First-principles data

* cubic BaMg4Mn6O15 [No. 229]: r2SCAN+U volume of the unit cell 566.3 Å³, number of atoms in the cell 52
* monoclinic V3Sn5Ge [No. 5]: PBEsol conventional cell volume 329.6 Å³, number of atoms in the cell 18